At the r²SCAN level, NbNiRuRh (space group Pmmm) shows an interband contribution to ε_2 at 3 eV of 29 and an interband contribution to ε_2 at 5 eV of 8.8.

At the HSE level, C₁₃H₁₃CuN₃O₃ (space group P2₁) shows a calculated band gap of 3.02 eV.

According to r²SCAN, Hf₃Mn₂Pt (space group P4/mmm) has an interband contribution to ε_2 at 0.5 eV of 25, an interband contribution to ε_2 at 0.75 eV of 29, an interband contribution to ε_2 at 1 eV of 32, an interband contribution to ε_2 at 1.25 eV of 38, an interband contribution to ε_2 at 1.5 eV of 31 and an interband contribution to ε_2 at 2 eV of 23.

According to r²SCAN+rVV10, H₆Li₂N₃Rb (space group Cmcm) has a hull distance of 10 meV/atom, an E_coh of 3.25 eV/atom and a calculated density of 2.04 g/cm^3.

At the r²SCAN level, Ga₂Ru₃V (space group P4/mmm) shows an interband contribution to ε_2 at 0.5 eV of 29, an interband contribution to ε_2 at 0.75 eV of 24, an interband contribution to ε_2 at 1 eV of 16, an interband contribution to ε_2 at 1.25 eV of 19, an interband contribution to ε_2 at 1.5 eV of 23 and an interband contribution to ε_2 at 2 eV of 34.

At the r²SCAN level, SrCaRu2Si4 (space group Pm) shows a reflectance (λ = 450 nm) of 43 %, a reflectance (λ = 550 nm) of 42 %, a reflectance (λ = 633 nm) of 40 % and a reflectance (λ = 650 nm) of 40 %.

At the r²SCAN level, Mg₂O₆Rb₂Te (space group C2/m) shows a number of electrons in occupied 2p states per O atom of 5.2 and an occupied O 2p band center relative to the valence band maximum of -1.75 eV.

At the r²SCAN+U level, B₂Ni₅O₁₀Sn (space group Pnma) shows an energy separation to the next valence band of the same spin of 0.01 eV.

At the r²SCAN level, Mn₄ZnZr₅ (space group P4/mmm) shows a ρλ figure of merit along the worst transport axis of 124 ×10⁻¹⁶ Ω m².

At the LDA level, antiperovskite Ba3SnO (space group Pm-3m) shows an E_f of -1.58 eV/atom.

According to r²SCAN, AlBBaF₂O₃ (space group P-62c) (at 600 K) has a lattice contribution to the thermal conductivity along a within one grain of size 100 nm of 1.7 W/(m K), a κ_L ∥ b (within one 100 nm grain) of 1.7 W/(m K) and a lattice thermal conductivity along the c axis within a single 100 nm grain of 1.2 W/(m K).

According to r²SCAN, Ca₃Lu₄O₉ (space group R3) has a Fröhlich polaron constant α of conduction electrons of 2.01, a polaron binding energy E_pol (electron) of 132 meV, an electron polaron effective mass of 0.64 m0, a hole Fröhlich coupling constant of 4.77, a hole polaron stabilization energy of 328 meV and a ⟨ħω_LO⟩ of 64 meV.